Task: estimate the r2SCAN+rVV10 result for NbSrTlS4 (P21/m, No. 11).
Answer: main component V_zz of the EFG tensor at Tl -2.84 ×10²¹ V/m², EFG asymmetry parameter η at the Tl site 0.18, main component V_zz of the EFG tensor at Sr 3.86 ×10²¹ V/m², EFG asymmetry parameter η at the Sr site 0.47, unsigned quadrupole coupling constant (QCC) of Sr 28.5 MHz and highest zero-field quadrupole resonance frequency of the Sr nuclei 4.66 MHz

Task: estimate the HSE06+SOC result for electrons in Zr2SrBaO6 (Cmmm, No. 65).
Answer: maximum power factor divided by relaxation time at 300 K 7.9 ×10¹⁰ W/(m K² s), maximum power factor divided by relaxation time at 600 K 30 ×10¹⁰ W/(m K² s) and maximum power factor divided by relaxation time at 900 K 59 ×10¹⁰ W/(m K² s)

Task: estimate the GGA-PBEsol result for AlZn3Y2 (Cm, No. 8).
Answer: polycrystalline longitudinal sound velocity 4.969 km s⁻¹, shear sound speed (polycrystalline) 2.916 km s⁻¹ and Debye temperature derived from elastic moduli 357.6 K

Q: What does r²SCAN give for the (001) surface of Ni7Sn8 (P2/m) (no spin)?
A: The specific surface energy is 1.08 J/m2.

Q: What does r²SCAN give for Au2In3Ga (P-4m2)?
A: The ρ is 9.91 g cm⁻³, the decomposition energy ΔE_d (compound minus competing phases) is 22 meV per atom, the E_coh is 3.07 eV atom⁻¹ and the density of states at the Fermi energy is 0.30 per eV per atom.

Q: What does HSE give for Sn4Co2Pd (C2/m, No. 12)?
A: The density of states within about 0.2 eV of the Fermi energy is 0.371 states/eV per atom.

Q: What does r²SCAN give for ReLaNa2N4 (Pmn21, No. 31)?
A: The number of 2p electrons per nitrogen atom in filled states is 4.1 and the normalized first moment of the occupied N 2p projected density of states about the VBM is -2.03 eV.

Task: estimate the r2SCAN+rVV10 result for a neutral Zn vacancy in chalcopyrite zinc tin arsenide (I-42d, No. 122) (Zn-rich conditions).
Answer: unrelaxed defect formation energy 2.72 eV and net magnetic moment change Δμ 0.0 μB

Task: estimate the r²SCAN result for MoTi3C4 (R-3m, No. 166).
Answer: ⟨q_Bader⟩(Ti) 1.80 e, ⟨q_Bader⟩(Mo) 1.54 e and ⟨q_Bader⟩(C) -1.73 e

Task: estimate the r2SCAN with HSE06 band edges result for a native S interstitial in Mg4P6N12S (I-43m, No. 217).
Answer: transition level ε(+/0) measured from the VBM 1.05 eV, transition level ε(+/0) measured down from the CBM 5.30 eV, transition level ε(0/−) measured from the VBM 4.42 eV, transition level ε(0/−) measured down from the CBM 1.94 eV, transition level ε(−/2−) measured from the VBM 4.85 eV and transition level ε(−/2−) measured down from the CBM 1.50 eV

Task: estimate the r²SCAN result for dicobalt nitride (Co2N) (Pbcn, No. 60).
Answer: plasma energy ħω_p 2.08 eV, √⟨v_F²⟩ 1.42 ×10⁵ m/s, λ × ρ_0 17.3 ×10⁻¹⁶ Ω m², minimum plasma frequency 1.83 eV, maximum plasma frequency 2.28 eV and ρλ product along the best axis 14.8 ×10⁻¹⁶ Ω m²

Task: estimate the r2SCAN with spin-orbit coupling in second variation result for double perovskite barium manganese tungstate.
Answer: r2SCAN orbital moment on the atom with the largest magnetic moment 0.009 μB